Calculated properties

[r2SCAN] CuLu2TlS4 (Cmcm): EFG V_zz (Cu) = -2.43 ×10²¹ V/m², asymmetry parameter of the electric field gradient at Cu = 0.73, modulus of the copper nuclear quadrupole coupling e²Qq/h = 12.9 MHz, max. NQR freq. (Cu) = 7.01 MHz
[r2SCAN] InCo3Y3 (Cmcm): EFG V_zz (In) = 13.6 ×10²¹ V/m², asymmetry parameter of the electric field gradient at In = 0.39, modulus of the indium nuclear quadrupole coupling e²Qq/h = 255 MHz, max. NQR freq. (In) = 41.9 MHz
[r2SCAN+rVV10] C15H10N2OS (P-1): EFG V_zz (O) = 17.1 ×10²¹ V/m², asymmetry parameter of the electric field gradient at O = 0.71, modulus of the oxygen nuclear quadrupole coupling e²Qq/h = 10.6 MHz, max. NQR freq. (O) = 2.95 MHz, EFG V_zz (S) = -22.0 ×10²¹ V/m², asymmetry parameter of the electric field gradient at S = 0.84
[r2SCAN+U] PuAg3Cl2F6 (C2/m): EFG V_zz (Cl) = -9.69 ×10²¹ V/m², asymmetry parameter of the electric field gradient at Cl = 0.74, modulus of the chlorine nuclear quadrupole coupling e²Qq/h = 19.1 MHz, max. NQR freq. (Cl) = 10.4 MHz